{"formula": "Li2MgBr4", "sg": "Cmmm", "case": "Cu dopant on a Mg site", "xc": "DD-RSH-CAM", "ε(+/0) − E_v [eV]": 0.66, "E_c − ε(+/0) [eV]": 6.81, "ε(0/-) − E_v [eV]": 4.10, "E_c − ε(0/-) [eV]": 3.36, "ε(-/3-) − E_v [eV]": 6.86, "E_c − ε(-/3-) [eV]": 0.60}
{"formula": "Ba2SbAsO6", "sg": "Cm", "xc": "B3PW91", "theoretical E_gap [eV]": 1.81}
{"formula": "Sc3RhS6", "sg": "R-3", "xc": "r2SCAN", "first-neighbor distance r(Rh–S) [Å]": 2.41, "first-neighbor distance r(Sc–S) [Å]": 2.56}
{"formula": "Se2F", "sg": "P1", "xc": "r2SCAN+rVV10 shifted to the HSE06 gap", "589 nm refractive index for polarization 30° off the c-axis": 2.38, "n (λ = 589 nm, E nearly ⊥ bc)": 2.88, "index of refraction at 53° to the b-axis for a wavelength of 589 nm": 4.66}
{"formula": "ScMgIr", "sg": "P-62m", "xc": "r2SCAN", "lightness (L*)": 79, "CIELAB a* (+ red, − green)": 1, "b* value": 0.00, "chroma (C*_ab)": 1}
{"formula": "Fe7Ge", "sg": "I4/mmm", "xc": "r2SCAN", "interband imaginary permittivity ε″ at 3 eV": 13, "interband imaginary permittivity ε″ at 5 eV": 6.3}
{"formula": "V5Se2", "sg": "I4/mmm", "xc": "rVV10", "density of states within about 0.2 eV of the Fermi energy [states/eV per atom]": 0.987, "G_VRH [GPa]": 32.30, "VRH-averaged elastic modulus E [GPa]": 85.50, "elastic stiffness coefficient c11 [GPa]": 218.9, "elastic stiffness coefficient c12 [GPa]": 88.44, "elastic stiffness coefficient c13 [GPa]": 29.98}
{"formula": "IrPtSi4", "sg": "I4_1/amd", "xc": "r2SCAN", "first-neighbor distance r(Ir–Si) [Å]": 2.46, "first-neighbor distance r(Pt–Si) [Å]": 2.49}